Simulation summary

BiBaLiS₃ [Pnma] was studied in r²SCAN, where its energy above the ground-state hull equals 0.0 meV per atom, its cohesive energy (E_coh) equals 3.87 eV per atom, its mass per unit volume equals 5.03 g/cc and its E_form (SOC) equals -1.346 eV per atom. Within r2SCAN+rVV10, Al₂BaTe₄ [Cccm] is found to have an average QTAIM charge of Ba of 1.45 e, an average QTAIM charge of Al of 2.00 e and an average QTAIM charge of Te of -1.36 e. Within r2SCAN+rVV10, In₂Sb₃ [R-3m] is found to have a smallest antimony–antimony separation d_min of 2.98 angstrom and a distance between the nearest indium and antimony atoms of 2.99 angstrom. M-type lutetium tantalate ((001)-plane biaxial strain: -0.5%) was studied in r²SCAN, where its hole conductivity effective mass (directional harmonic mean) equals 1.817 m_e, its total energy per atom referenced to zero strain equals 0.693 meV per atom and its half-trace of the in-plane stress tensor (compression negative) equals -1.383 GPa.